{"compound": "ZrSnS3", "space_group": "Pnma", "system": "at 300 K", "method": "r2SCAN+rVV10", "median phonon MFP for thermal transport [nm]": 14, "median group velocity of heat-carrying phonons [km s⁻¹]": 1.8, "κ-weighted median phonon relaxation time [ps]": 7.6}